* triclinic C$_{12}$H$_{12}$F$_3$NO$_3$S in P1: r²SCAN+rVV10 effective mass of holes in the a direction 1.6 m₀, hole eff. mass (2° from ab-plane normal) 19 m₀